{"formula": "Bi1 Ga1 Ge2", "sg": "I-42d, #122", "xc": "r2SCAN", "density of states N(E) averaged over approximately E_F ± 0.2 eV [states/eV per atom]": 0.067}